| compound | symmetry | method | volume of the unit cell [Å³] | number of atoms in the cell |
|---|---|---|---|---|
| ScCsRb2F6 | I4/m | PBEsol | 403.7 | 20 |